BaFe2P4O14 [C2/c, monoclinic] was studied in r²SCAN+U, where its average atomic basin volume of barium from Bader analysis equals 24.3 Å^3, its average atomic basin volume of iron from Bader analysis equals 7.6 Å^3, its average atomic basin volume of phosphorus from Bader analysis equals 2.8 Å^3 and its average atomic basin volume of oxygen from Bader analysis equals 15.2 Å^3.
HfTi3Bi2As2 [P3m1] was studied in r²SCAN, where its average atomic basin volume of hafnium from Bader analysis equals 15.2 Å^3, its average atomic basin volume of titanium from Bader analysis equals 11.4 Å^3, its average atomic basin volume of bismuth from Bader analysis equals 32.1 Å^3 and its average atomic basin volume of arsenic from Bader analysis equals 25.4 Å^3.
AgInBi [Immm] was studied in r²SCAN+rVV10, where its average atomic basin volume of silver from Bader analysis equals 20.5 Å^3, its average atomic basin volume of indium from Bader analysis equals 22.8 Å^3 and its average atomic basin volume of bismuth from Bader analysis equals 29.9 Å^3.
Within r²SCAN+rVV10, Ca5Ge2Sb2 [Cmce, orthorhombic] is found to have an average atomic basin volume of calcium from Bader analysis of 15.5 Å^3, an average atomic basin volume of germanium from Bader analysis of 39.2 Å^3 and an average atomic basin volume of antimony from Bader analysis of 50.6 Å^3.
Within r²SCAN+rVV10, C20H8N2S4 [P2_1/c, monoclinic] is found to have an average atomic basin volume of carbon from Bader analysis of 10.1 Å^3, an average atomic basin volume of hydrogen from Bader analysis of 6.6 Å^3, an average atomic basin volume of nitrogen from Bader analysis of 15.9 Å^3 and an average atomic basin volume of sulfur from Bader analysis of 25.5 Å^3.
the Y-Ag-Ga compound Y3AgGa [Cmcm, orthorhombic] was studied in r²SCAN, where its average atomic basin volume of yttrium from Bader analysis equals 20.8 Å^3, its average atomic basin volume of silver from Bader analysis equals 30.6 Å^3 and its average atomic basin volume of gallium from Bader analysis equals 32.3 Å^3.
Within r²SCAN, EuSbO2Br [Cmcm, orthorhombic] is found to have an average atomic basin volume of europium from Bader analysis of 19.3 Å^3, an average atomic basin volume of antimony from Bader analysis of 18.8 Å^3, an average atomic basin volume of oxygen from Bader analysis of 13.7 Å^3 and an average atomic basin volume of bromine from Bader analysis of 32.8 Å^3.
Within r²SCAN, the Ti-Pd-Zn compound Ti6Pd5Zn [Cmmm, orthorhombic] is found to have an average atomic basin volume of titanium from Bader analysis of 11.1 Å^3, an average atomic basin volume of palladium from Bader analysis of 20.4 Å^3 and an average atomic basin volume of zinc from Bader analysis of 16.6 Å^3.
Within r²SCAN, LaNi2Ga3 [P6/mmm] is found to have an average atomic basin volume of lanthanum from Bader analysis of 21.1 Å^3, an average atomic basin volume of nickel from Bader analysis of 14.3 Å^3 and an average atomic basin volume of gallium from Bader analysis of 16.3 Å^3.
Within r²SCAN, the La-Pd-Bi compound La5Pd2Bi [I4/mcm, tetragonal] is found to have an average atomic basin volume of lanthanum from Bader analysis of 27.4 Å^3, an average atomic basin volume of palladium from Bader analysis of 31.4 Å^3 and an average atomic basin volume of bismuth from Bader analysis of 44.1 Å^3.
Within r²SCAN+U, Cs2KFeF6 [Fm-3m] is found to have an average atomic basin volume of cesium from Bader analysis of 33.7 Å^3, an average atomic basin volume of potassium from Bader analysis of 17.9 Å^3, an average atomic basin volume of iron from Bader analysis of 7.2 Å^3 and an average atomic basin volume of fluorine from Bader analysis of 15.4 Å^3.
the V-Ni-Ga compound V4NiGa [Cmmm, orthorhombic] was studied in r²SCAN, where its average atomic basin volume of vanadium from Bader analysis equals 11.9 Å^3, its average atomic basin volume of nickel from Bader analysis equals 14.3 Å^3 and its average atomic basin volume of gallium from Bader analysis equals 14.8 Å^3.
the palladium gold germanide Pd12Au3Ge [P4/mmm, tetragonal] was studied in r²SCAN, where its average atomic basin volume of palladium from Bader analysis equals 15.0 Å^3, its average atomic basin volume of gold from Bader analysis equals 17.3 Å^3 and its average atomic basin volume of germanium from Bader analysis equals 13.1 Å^3.
Within r²SCAN+U+rVV10, CoSnF6·6H2O [P-1, triclinic] is found to have an average atomic basin volume of cobalt from Bader analysis of 9.2 Å^3, an average atomic basin volume of tin from Bader analysis of 9.3 Å^3, an average atomic basin volume of oxygen from Bader analysis of 18.4 Å^3, an average atomic basin volume of hydrogen from Bader analysis of 1.8 Å^3 and an average atomic basin volume of fluorine from Bader analysis of 16.8 Å^3.
Within r²SCAN, CoPt3 [Imm2] is found to have an average atomic basin volume of cobalt from Bader analysis of 10.2 Å^3 and an average atomic basin volume of platinum from Bader analysis of 16.0 Å^3.
Ni7AlGe2 [I4/mmm] was studied in r²SCAN, where its average atomic basin volume of nickel from Bader analysis equals 12.8 Å^3, its average atomic basin volume of aluminum from Bader analysis equals 5.4 Å^3 and its average atomic basin volume of germanium from Bader analysis equals 13.6 Å^3.